First-principles data

Calculations on Cs4SeSO6 (space group P3m1) with DFT (r2SCAN) yield a volume of the unit cell of 292.3 Å³ and a number of formula units Z of 1.